We ran r2SCAN+rVV10, corrected for spin-orbit coupling on full-Heusler Ni₂HfSn and found that its formation energy per atom is -0.51 eV per atom.

When monoclinic K₃Ag₂AuAs₂ (P2/c) is calculated with vdW-DF2 (remark: doubtful: it includes the strain energy of another functional's geometry), the formation energy per atom is -0.48 eV per atom.

We ran r²SCAN on monoclinic Ca₃PtAl₃ (C2/m) and found that its formation energy per atom is -0.58 eV per atom.

We ran r²SCAN on L10 PdAu (P4/mmm) and found that its formation energy per atom is -0.10 eV per atom.

We ran HSE on orthorhombic Hg₃ZnSeTe₃ (Pmm2) and found that its formation energy per atom is -0.36 eV per atom.

When Cr6SnGe (P-6m2) (1 + 1 superlattice) is calculated with GGA-PBEsol, the formation energy per atom is 0.17 eV per atom.

When orthorhombic Ti₅As₃ (Pnma) is calculated with r²SCAN, the formation energy per atom is -0.98 eV per atom.

We ran rev-vdW-DF2 on triclinic Sb₂SeTe₂ (P-1) and found that its formation energy per atom is -0.17 eV per atom.

When hexagonal CaRu₂Ga₃ (P6/mmm) is calculated with MS2, the formation energy per atom is -0.34 eV per atom.

When hexagonal Y₃ZnAl₃Sn₂ (P-62m) is calculated with r²SCAN, the formation energy per atom is -0.59 eV per atom.

We ran TM on Au7Si (Fm-3m) and found that its formation energy per atom is 0.07 eV per atom.

When Pb4Ir2Pt2C3N (Fmmm) is calculated with PET-OMat-S (machine-learned potential), the formation energy per atom is 0.65 eV per atom.

We ran HSE on cubic La₂Rh₆BC (Fm-3m) and found that its formation energy per atom is -0.75 eV per atom.

When triclinic InGa₂AlN₂P₂ (P1) is calculated with MACE-MPA-0 (machine-learned potential), the formation energy per atom is -0.29 eV per atom.

We ran HSE on trigonal In₄NPAs₂ (P3m1) and found that its formation energy per atom is -0.06 eV per atom.

We ran r²SCAN on cubic Na₈VAs₄ (Fd-3m) and found that its formation energy per atom is -0.58 eV per atom.